First-principles data

HgF (I4/mmm) | r2SCAN+D4 | cell volume V (8 atoms): 145.3 Å³